{"compound": "NiScF₆", "space_group": "R3̄", "system": "T/K = 300", "method": "r2SCAN+U", "frequency below which phonons contribute 50% of κL in 100 nm grains [cm⁻¹]": 86, "frequency below which phonons contribute 90% of κL in 100 nm grains [cm⁻¹]": 340}
{"compound": "AgCuZnSnTe₄", "space_group": "I4̄", "system": "T/K = 300", "method": "r2SCAN+rVV10", "frequency below which phonons contribute 50% of κL in 100 nm grains [cm⁻¹]": 38, "frequency below which phonons contribute 90% of κL in 100 nm grains [cm⁻¹]": 81}
{"compound": "RbMgBO₃", "space_group": "P2₁3", "system": "T/K = 600", "method": "DFT (r2SCAN)", "frequency below which phonons contribute 50% of κL in 100 nm grains [cm⁻¹]": 49, "frequency below which phonons contribute 90% of κL in 100 nm grains [cm⁻¹]": 182}
{"compound": "Ba₃TeO₆ (barium orthotellurate)", "space_group": "R3̄", "system": "T/K = 600", "method": "DFT (r2SCAN)", "frequency below which phonons contribute 50% of κL in 100 nm grains [cm⁻¹]": 40, "frequency below which phonons contribute 90% of κL in 100 nm grains [cm⁻¹]": 124}
{"compound": "Ga₃PSe₃", "space_group": "Pmn2₁", "system": "T/K = 300", "method": "DFT (r2SCAN)", "frequency below which phonons contribute 50% of κL in 100 nm grains [cm⁻¹]": 62, "frequency below which phonons contribute 90% of κL in 100 nm grains [cm⁻¹]": 126}
{"compound": "In₂SiTe", "space_group": "I4̄2d", "system": "T/K = 600", "method": "r2SCAN+rVV10", "frequency below which phonons contribute 50% of κL in 100 nm grains [cm⁻¹]": 40, "frequency below which phonons contribute 90% of κL in 100 nm grains [cm⁻¹]": 98}
{"compound": "Na4SnS4", "space_group": "P-421c", "system": "at 300 K", "method": "DFT (r2SCAN)", "frequency below which phonons contribute 50% of κL in 100 nm grains [cm⁻¹]": 40, "frequency below which phonons contribute 90% of κL in 100 nm grains [cm⁻¹]": 165}
{"compound": "CsYCdSe3", "space_group": "Cmcm", "system": "at 600 K", "method": "r2SCAN+rVV10", "frequency below which phonons contribute 50% of κL in 100 nm grains [cm⁻¹]": 47, "frequency below which phonons contribute 90% of κL in 100 nm grains [cm⁻¹]": 147}